Calculations on BiInS2 (C2/m) with HSE06 + SOC yield a undoped conductivity over relaxation time (best conducting, 300 K) of 59 ×10¹⁸ per Ω m s, a undoped conductivity over relaxation time (best conducting, 600 K) of 60 ×10¹⁸ per Ω m s, a undoped conductivity over relaxation time (best conducting, 900 K) of 65 ×10¹⁸ per Ω m s, a undoped conductivity over relaxation time (second, 300 K) of 23 ×10¹⁸ per Ω m s, a undoped conductivity over relaxation time (second, 600 K) of 24 ×10¹⁸ per Ω m s and a undoped conductivity over relaxation time (second, 900 K) of 25 ×10¹⁸ per Ω m s.
Calculations on InSbSe$_{2}$ (#166) with r2SCAN + SOC (remark: The undoped crystal's own electrons and holes change the coefficient by 10 μV/K or more up to 10²⁰ per cm³ at 300 K, up to 10²⁰ at 600 K and up to 10²⁰ at 900 K, and the second set's often at heavier doping and lower temperature too. Those values hang on the overlap, and on giving electrons and holes the same relaxation time. r2SCAN can close a real gap. HSE06 gives these bands no gap) yield a undoped conductivity over relaxation time (a, 300 K) of 20 ×10¹⁸ per Ω m s, a undoped conductivity over relaxation time (a, 600 K) of 31 ×10¹⁸ per Ω m s, a undoped conductivity over relaxation time (a, 900 K) of 46 ×10¹⁸ per Ω m s, a undoped conductivity over relaxation time (c, 300 K) of 16 ×10¹⁸ per Ω m s, a undoped conductivity over relaxation time (c, 600 K) of 26 ×10¹⁸ per Ω m s and a undoped conductivity over relaxation time (c, 900 K) of 42 ×10¹⁸ per Ω m s.
Calculations on CaAl$_{2}$Te$_{4}$ (#125) with HSE06 + SOC yield a undoped conductivity over relaxation time (900 K) of 7.6e-05 ×10¹⁸ per Ω m s.
With r2SCAN + SOC, we obtain for CdGeN2 (I-42d) (remark: The undoped crystal's own electrons and holes change the coefficient by 10 μV/K or more up to 10¹⁸ per cm³ at 900 K, and the second set's often at heavier doping and lower temperature too. Those values hang on the gap, and on giving electrons and holes the same relaxation time. r2SCAN usually makes a gap too narrow. HSE06 gives these bands a gap of 2.03 eV) a undoped conductivity over relaxation time (900 K) of 0.0070 ×10¹⁸ per Ω m s.